Simulation summary

WGaB in Cmcm was studied in r2SCAN, harmonic, where its lowest zone-centre optical mode frequency calculated with r2SCAN (negative if imaginary) equals 132 cm-1, its highest optical phonon frequency at the Gamma point calculated with r2SCAN without LO/TO splitting equals 756 cm-1, its DFT (r2SCAN) frequency of the lowest-lying period-doubling lattice mode (imaginary taken as negative) equals 80 cm-1, its r2SCAN imaginary soft-mode frequency (most negative value, 0 if none) equals 0 cm-1, its phonon cutoff frequency from r2SCAN equals 765 cm-1 and its phonon DOS centroid (r2SCAN) equals 302 cm-1.